Calculated properties

At the DFT-r2SCAN level, SrPt2GaGe (P4/nmm) shows an unscreened plasma frequency of 4.62 eV, a v$_{F}$,rms of 6.20 ×10⁵ m/s, a ρ$_{0}$ × λ of 15.3 ×10⁻¹⁶ Ω m², a lowest Drude plasma frequency of 2.80 eV, a largest principal plasma frequency of 5.30 eV and a resistivity–mean free path product along the best axis of 11.8 ×10⁻¹⁶ Ω m².
At the DFT-r2SCAN level, NbWSi$_{4}$ (niobium tungsten silicide) (C2/m) shows an unscreened plasma frequency of 4.22 eV, a v$_{F}$,rms of 6.21 ×10⁵ m/s, a ρ$_{0}$ × λ of 17.8 ×10⁻¹⁶ Ω m², a lowest Drude plasma frequency of 3.16 eV, a largest principal plasma frequency of 4.74 eV and a resistivity–mean free path product along the best axis of 14.9 ×10⁻¹⁶ Ω m².
According to DFT-r2SCAN, Ca$_{3}$Ni$_{2}$Si$_{4}$ (calcium nickel silicide) (C2/m) has an unscreened plasma frequency of 3.91 eV, a v$_{F}$,rms of 5.87 ×10⁵ m/s, a ρ$_{0}$ × λ of 20.5 ×10⁻¹⁶ Ω m², a lowest Drude plasma frequency of 1.33 eV, a largest principal plasma frequency of 5.40 eV and a resistivity–mean free path product along the best axis of 11.4 ×10⁻¹⁶ Ω m².
At the DFT-r2SCAN level, Mn6CoNi (P4/mmm) shows an unscreened plasma frequency of 3.21 eV, a v$_{F}$,rms of 3.77 ×10⁵ m/s, a ρ$_{0}$ × λ of 19.9 ×10⁻¹⁶ Ω m², a lowest Drude plasma frequency of 2.79 eV, a largest principal plasma frequency of 3.40 eV and a resistivity–mean free path product along the best axis of 17.7 ×10⁻¹⁶ Ω m².
At the DFT-r2SCAN level, AcAg$_{2}$F$_{6}$ (actinium silver fluoride) (C2/m) shows an unscreened plasma frequency of 1.10 eV, a v$_{F}$,rms of 1.48 ×10⁵ m/s, a ρ$_{0}$ × λ of 64.1 ×10⁻¹⁶ Ω m², a lowest Drude plasma frequency of 0.79 eV, a largest principal plasma frequency of 1.45 eV and a resistivity–mean free path product along the best axis of 39.2 ×10⁻¹⁶ Ω m².
At the DFT-r2SCAN level, BaAu2Al2 (I4/mmm) shows an unscreened plasma frequency of 5.08 eV, a v$_{F}$,rms of 6.64 ×10⁵ m/s, a ρ$_{0}$ × λ of 13.7 ×10⁻¹⁶ Ω m², a lowest Drude plasma frequency of 3.47 eV, a largest principal plasma frequency of 5.72 eV and a resistivity–mean free path product along the best axis of 10.9 ×10⁻¹⁶ Ω m².
At the DFT-r2SCAN level, YGe3 (Cmcm) shows an unscreened plasma frequency of 5.18 eV, a v$_{F}$,rms of 8.44 ×10⁵ m/s, a ρ$_{0}$ × λ of 16.6 ×10⁻¹⁶ Ω m², a lowest Drude plasma frequency of 2.77 eV, a largest principal plasma frequency of 6.24 eV and a resistivity–mean free path product along the best axis of 12.2 ×10⁻¹⁶ Ω m².
At the DFT-r2SCAN level, CaNi$_{2}$Sb$_{2}$ (calcium nickel antimonide) (I4/mmm) shows an unscreened plasma frequency of 4.84 eV, a v$_{F}$,rms of 6.39 ×10⁵ m/s, a ρ$_{0}$ × λ of 13.8 ×10⁻¹⁶ Ω m², a lowest Drude plasma frequency of 4.41 eV, a largest principal plasma frequency of 5.60 eV and a resistivity–mean free path product along the best axis of 11.3 ×10⁻¹⁶ Ω m².
At the DFT-r2SCAN level, ErCd3 (Cmcm) shows an unscreened plasma frequency of 4.83 eV, a v$_{F}$,rms of 7.05 ×10⁵ m/s, a ρ$_{0}$ × λ of 15.8 ×10⁻¹⁶ Ω m², a lowest Drude plasma frequency of 3.97 eV, a largest principal plasma frequency of 5.57 eV and a resistivity–mean free path product along the best axis of 11.5 ×10⁻¹⁶ Ω m².
At the DFT-r2SCAN level, Ca$_{2}$Zn$_{5}$Ge$_{3}$ (calcium zinc germanide) (P$\bar{4}$m2) shows an unscreened plasma frequency of 4.43 eV, a v$_{F}$,rms of 6.93 ×10⁵ m/s, a ρ$_{0}$ × λ of 18.9 ×10⁻¹⁶ Ω m², a lowest Drude plasma frequency of 2.58 eV, a largest principal plasma frequency of 5.10 eV and a resistivity–mean free path product along the best axis of 14.8 ×10⁻¹⁶ Ω m².
According to DFT-r2SCAN, Ca5Al4 (C2/m) has an unscreened plasma frequency of 2.53 eV, a v$_{F}$,rms of 3.38 ×10⁵ m/s, a ρ$_{0}$ × λ of 28.4 ×10⁻¹⁶ Ω m², a lowest Drude plasma frequency of 1.96 eV, a largest principal plasma frequency of 3.03 eV and a resistivity–mean free path product along the best axis of 20.9 ×10⁻¹⁶ Ω m².
According to DFT-r2SCAN, cubic ErPd3S4 (Pm-3n) has an unscreened plasma frequency of 2.51 eV, a v$_{F}$,rms of 3.01 ×10⁵ m/s and a ρ$_{0}$ × λ of 27.7 ×10⁻¹⁶ Ω m².